Simulation summary

| formula | symmetry | theory | result |
|---|---|---|---|
| Cd2TiSiO6 | Fm-3m | DFT-r2SCAN | volume of the conventional unit cell (40 atoms) 405.9 Å³ |
| SnGe2SeTe2 | Cm | DFT-PBEsol | unit cell volume (12 atoms) 315.5 Å³; volume per atom 26.29 Å³ |